Ni8As2P (C2/m) | r²SCAN | second-order elastic constant C44: 59.9 GPa | second-order elastic constant C55: 33.3 GPa | second-order elastic constant C66: 53.3 GPa | second-order elastic constant C15: -24.7 GPa | second-order elastic constant C25: 8.5 GPa | second-order elastic constant C35: 18.0 GPa
Ba2AgO2F (R-3m) | r²SCAN | second-order elastic constant C11: 79.9 GPa | second-order elastic constant C12: 50.2 GPa | second-order elastic constant C13: 39.6 GPa | second-order elastic constant C33: 52.3 GPa | second-order elastic constant C44: 11.9 GPa | second-order elastic constant C14: 0.6 GPa
Sc3CoCu2 (Cmmm) | r²SCAN | second-order elastic constant C44: 50.5 GPa | second-order elastic constant C55: 51.5 GPa | second-order elastic constant C66: 25.4 GPa
Sr8Co3N8 (C2/m) | r²SCAN | second-order elastic constant C44: 33.0 GPa | second-order elastic constant C55: 31.7 GPa | second-order elastic constant C66: 34.0 GPa | second-order elastic constant C15: 13.9 GPa | second-order elastic constant C25: -3.4 GPa | second-order elastic constant C35: 2.5 GPa
C8H18O12U (P-1) | r²SCAN+rVV10 | second-order elastic constant C24: 3.4 GPa | second-order elastic constant C25: 1.8 GPa | second-order elastic constant C26: 1.1 GPa | second-order elastic constant C34: 4.7 GPa | second-order elastic constant C35: 2.5 GPa | second-order elastic constant C36: 2.6 GPa
CsB9H14 (P-1) | r²SCAN | second-order elastic constant C45: -0.6 GPa | second-order elastic constant C46: -0.8 GPa | second-order elastic constant C56: -0.7 GPa
Pt6Ga8Al (R-3) | r²SCAN | second-order elastic constant C15: 4.6 GPa
Hf2ZrGe (Cmcm) | r²SCAN | second-order elastic constant C11: 196 GPa | second-order elastic constant C12: 67.7 GPa | second-order elastic constant C13: 99.1 GPa | second-order elastic constant C22: 223 GPa | second-order elastic constant C23: 77.9 GPa | second-order elastic constant C33: 215 GPa
Sc10Ge3As3 (P-62m) | r²SCAN | second-order elastic constant C11: 203 GPa | second-order elastic constant C12: 62.3 GPa | second-order elastic constant C13: 40.5 GPa | second-order elastic constant C33: 156 GPa | second-order elastic constant C44: 65.1 GPa
YAgTeS (P2_1) | r²SCAN+rVV10 | second-order elastic constant C46: 0.3 GPa
W3O8 (P2/c) | r²SCAN+U | second-order elastic constant C11: 195 GPa | second-order elastic constant C12: 83.7 GPa | second-order elastic constant C13: 88.2 GPa | second-order elastic constant C22: 210 GPa | second-order elastic constant C23: 117 GPa | second-order elastic constant C33: 212 GPa
IrSi3P2 (P1) | r²SCAN | second-order elastic constant C44: 88.6 GPa | second-order elastic constant C55: 120 GPa | second-order elastic constant C66: 122 GPa | second-order elastic constant C14: 6.3 GPa | second-order elastic constant C15: 3.1 GPa | second-order elastic constant C16: -19.3 GPa
MnTiSe3 (P2_1/m) | r²SCAN+rVV10 | second-order elastic constant C44: 14.2 GPa | second-order elastic constant C55: 12.5 GPa | second-order elastic constant C66: 27.5 GPa | second-order elastic constant C15: 1.6 GPa | second-order elastic constant C25: -2.3 GPa | second-order elastic constant C35: 1.4 GPa
Sc5HfRh6 (Cmmm) | r²SCAN | second-order elastic constant C11: 224 GPa | second-order elastic constant C12: 105 GPa | second-order elastic constant C13: 136 GPa | second-order elastic constant C22: 223 GPa | second-order elastic constant C23: 137 GPa | second-order elastic constant C33: 202 GPa
La6Bi3Sb2Te (C2/m) | r²SCAN+rVV10 | second-order elastic constant C44: 60.0 GPa | second-order elastic constant C55: 26.1 GPa | second-order elastic constant C66: 22.3 GPa | second-order elastic constant C15: 17.3 GPa | second-order elastic constant C25: -9.3 GPa | second-order elastic constant C35: -7.6 GPa
KMnF4·H2O (C2/c) | r²SCAN+U | second-order elastic constant C46: -3.9 GPa
C24H22N4O6 (P-1) | r²SCAN+rVV10 | second-order elastic constant C44: 23.4 GPa | second-order elastic constant C55: 8.3 GPa | second-order elastic constant C66: 6.7 GPa | second-order elastic constant C14: 2.2 GPa | second-order elastic constant C15: 1.6 GPa | second-order elastic constant C16: -0.4 GPa
Ba(ClO3)2·H2O (C2/c) | r²SCAN | second-order elastic constant C46: -3.6 GPa
KLi2(OH)3 (P21/m) | r²SCAN+rVV10 | second-order elastic constant C44: 13.9 GPa | second-order elastic constant C55: 23.7 GPa | second-order elastic constant C66: 19.3 GPa | second-order elastic constant C15: 9.0 GPa | second-order elastic constant C25: -0.8 GPa | second-order elastic constant C35: 3.5 GPa
CrW2Se4S2 (Pc) | r²SCAN+rVV10 | second-order elastic constant C46: -4.6 GPa
V6RhCu (Pm-3) | r²SCAN | second-order elastic constant C11: 394 GPa | second-order elastic constant C12: 125 GPa | second-order elastic constant C44: 78.3 GPa
ordered TiCoIrGa0.5Al0.5 (P-4m2) | r²SCAN | second-order elastic constant C11: 362 GPa | second-order elastic constant C12: 99.5 GPa | second-order elastic constant C13: 167 GPa | second-order elastic constant C33: 293 GPa | second-order elastic constant C44: 130 GPa | second-order elastic constant C66: 65.1 GPa
Ca2Ga2O5 (Ima2) | r²SCAN | second-order elastic constant C44: 59.4 GPa | second-order elastic constant C55: 72.2 GPa | second-order elastic constant C66: 81.9 GPa
MgZn2Al3 (Immm) | r²SCAN | second-order elastic constant C11: 145 GPa | second-order elastic constant C12: 46.1 GPa | second-order elastic constant C13: 30.6 GPa | second-order elastic constant C22: 111 GPa | second-order elastic constant C23: 50.4 GPa | second-order elastic constant C33: 146 GPa